Computed values

According to HSE06 hybrid DFT, tetragonal Cu₂YO₄ (I4₁/a, no. 88) has a computed minimum direct energy gap of 1.90 eV. According to r2SCAN meta-GGA, cubic Ru₂Mn₂Cu₃CaO₁₂ (Pn3̄, no. 201) has a formation energy from the elements of -1.55 eV per atom. At the HSE06 hybrid DFT level, the (0001) surface of rhombohedral Co₃Mn (R3̄m, no. 166) (3.9 Å film) (remark: doubtful) shows a workfunction of 4.30 eV. According to HSE06 hybrid DFT, monoclinic TaInCoSe₃ (P2₁/m, no. 11) has a computed minimum direct energy gap of 0.79 eV. According to r2SCAN meta-GGA, orthorhombic Nb₂TiB₄ (Immm, no. 71) has a bulk elastic modulus of 269 GPa. At the r2SCAN meta-GGA level, NaAg(NO2)2 (Fdd2) shows a conduction-band effective mass along a of 3.4 m₀, an electron effective mass along the c axis of 6.5 m₀ and a conduction-band effective mass along b of 15 m₀. At the HSE06 hybrid DFT level, monoclinic CdAg₂GeSe₃Te (Cm, no. 8) (+1% uniaxial strain along [100]) shows a longest Ag–X distance (X = first-shell neighbor) of 2.778 angstrom and an average Poisson strain of -0.332 %. At the r²SCAN + spin-orbit coupling level, electrons in Th2AlH4 (I4/mcm) (remark: The undoped crystal's own electrons and holes change the coefficient by 10 μV/K or more up to 10²¹ per cm³ at 300 K, up to 10²¹ at 600 K and up to 10²¹ at 900 K, and the second set's often at heavier doping and lower temperature too. Those values, of which some even have their sign reversed, hang on the overlap, and on giving electrons and holes the same relaxation time. r2SCAN can close a real gap. HSE06 gives these bands no gap) shows a thermopower at 600 K for a doping level of 1e+18 cm⁻³ of 6 uV/K, a thermopower at 600 K for a doping level of 1e+19 cm⁻³ of 6 uV/K, a thermopower at 600 K for a doping level of 1e+20 cm⁻³ of 6 uV/K and a thermopower at 600 K for a doping level of 1e+21 cm⁻³ of 4 uV/K. According to r²SCAN+rVV10 with HSE06 band edges, a bismuth trifluoride (100)/KPrO₂(0001) junction (remark: 4f levels left out) has a hole barrier from BiF₃ into KPrO₂ of -2.75 eV. At the vdW-DF-cx level, orthorhombic Ag₂Cs₄AsSb (Amm2, no. 38) shows a conduction-band effective mass of 0.28 m₀. According to r2SCAN meta-GGA, trigonal In₂TiHf₃C₂ (P3m1, no. 156) has a modulus of elasticity in shear of 101 GPa and a modulus of elasticity in tension of 244 GPa. At the r2SCAN meta-GGA level, hexagonal CrNbB₄ (P6/mmm, no. 191) (remark: metallic, and in good metals electrons carry most of the heat) shows a B/G ratio of 1.20, a P-wave velocity V_P of 9.36 km s⁻¹, a transverse elastic wave velocity v_t of 5.88 km s⁻¹, an average sound velocity of 6.47 km s⁻¹, a Debye temp. of 939 K and a κ_min of 2.8 W/m-K. According to r2SCAN meta-GGA, rhombohedral Co₃NiBaO₈ (R3̄m, no. 166) has a net magnetic moment μ of 0.08 μB/atom. At the r2SCAN meta-GGA level, MgScHfS4 (Imma) (remark: metallic, and in good metals electrons carry most of the heat) shows a B/G ratio of 3.01, a P-wave velocity V_P of 5.32 km s⁻¹, a transverse elastic wave velocity v_t of 2.55 km s⁻¹, an average sound velocity of 2.87 km s⁻¹, a Debye temp. of 308 K and a κ_min of 0.75 W/m-K. At the r2SCAN meta-GGA level, BaSrZrO4 (I4mm) shows a first-neighbor distance r(Zr–O) of 2.08 angstrom, a first-neighbor distance r(Ba–O) of 2.50 angstrom and a first-neighbor distance r(Sr–O) of 2.53 angstrom. According to r2SCAN meta-GGA, tetragonal RhV₂Zr₂ (I4/mmm, no. 139) has an avg. Bader vol. (Zr) of 15.3 Å³, an avg. Bader vol. (V) of 16.6 Å³ and an avg. Bader vol. (Rh) of 22.6 Å³. According to PET-OMat-S (machine-learned potential), Ta2NbMo8 (C2/m) (remark: without LO-TO splitting) has a highest Γ-point phonon frequency of 253 cm^-1. At the r²SCAN+rVV10 level, orthorhombic CuGdBaTe₃ (Cmcm, no. 63) (at 600 K) shows a κ_ph of 0.79 W/m-K, a k_L (no isotope scattering) of 0.79 W/m-K, a polycrystalline lattice thermal conductivity (100 nm grain size) of 0.69 W/m-K, a thermal diffusivity due to phonons of 0.60 mm²/s, a C_V per unit volume of 1.32 MJ/(m³ K) and an anharmonic phonon line width in % of frequency (heat-capacity-weighted average) of 6.3. At the r2SCAN meta-GGA level, tetragonal Nb₂Ti (I4/mmm, no. 139) shows an interband part of Im ε(ω) at a photon energy of 3 eV of 16 and an interband part of Im ε(ω) at a photon energy of 5 eV of 15. According to r²SCAN+U, orthorhombic FeMgGeO₄ (Imma, no. 74) (at 300 K) has a phonon frequency at 50% of cumulative κ_lat (grain size 100 nm) of 122 cm^-1 and a phonon frequency at 90% of cumulative κ_lat (grain size 100 nm) of 281 cm^-1. According to r²SCAN+rVV10 shifted to the HSE06 gap, rhombohedral ZnK₂Rb₂As₂ (R3̄m, no. 166) has a n_o(589 nm) of 2.46 and a refractive index n_c at 589 nm of 3.15. According to r²SCAN+U, monoclinic YbUP₂O₈ (C2, no. 5) has a computed VBM–CBM gap of 0.00 eV. According to r²SCAN and r²SCAN+rVV10, triclinic TeS (P1, no. 1) has a highest LO frequency of the IR-active modes of 422 cm^-1. At the HSE06 hybrid DFT level, monoclinic PuNa₃Br₇ (Cm, no. 8) shows a computed VBM–CBM gap of 1.49 eV. At the r²SCAN+U+rVV10 level, trigonal GaCoBiO₆ (P321, no. 150) shows a crystal density of 7.62 g/cm^3. According to r²SCAN+rVV10, monoclinic YSb₃S₆ (P2₁/m, no. 11) has an energy above hull (E_hull) of 4 meV atom⁻¹, an atomization energy per atom of 3.96 eV per atom, a crystal density of 4.40 g/cm^3 and a SOC-corrected formation energy of -0.835 eV per atom. According to r2SCAN meta-GGA, the (11-20) surface of AgInS2 (P63mc) has a γ_surf of 0.40 J m-2. At the r2SCAN meta-GGA level, trigonal PdMgTeO₆ (P3̄1c, no. 163) shows a specific isochoric heat capacity c_v at T = 298 K of 0.450 J/g·K. At the HSE06 hybrid DFT level, rhombohedral CaTl₂P₂O₆ (R3̄m, no. 166) shows a computed minimum direct energy gap of 5.06 eV, a computed band gap with SOC of 4.44 eV and a computed direct band gap with SOC of 4.68 eV. At the r2SCAN meta-GGA level, Hf2W2C3 (C2/m) shows an avg. Bader vol. (Hf) of 12.0 Å³, an avg. Bader vol. (W) of 15.7 Å³ and an avg. Bader vol. (C) of 11.3 Å³. At the r²SCAN+U+rVV10 level, Ag3MnBr8 (C2/m) shows a silver 4d occupation number per atom of 9.6, a DOS-weighted average of E − E_F over occupied Ag 4d states of -3.57 eV, a manganese 3d occupation number per atom of 5.2, a DOS-weighted average of E − E_F over occupied Mn 3d states of -3.56 eV, a bromine 4p occupation number per atom of 5.4 and a DOS-weighted average of E − E_F over occupied Br 4p states of -2.49 eV. According to r²SCAN+rVV10, the neutral titanium vacancy (V_Ti) in orthorhombic TiSe₅ (Cmcm, no. 63) (Ti-rich) has a formation energy without structural relaxation of 6.55 eV and a net magnetic moment change Δμ of 0.0 μB.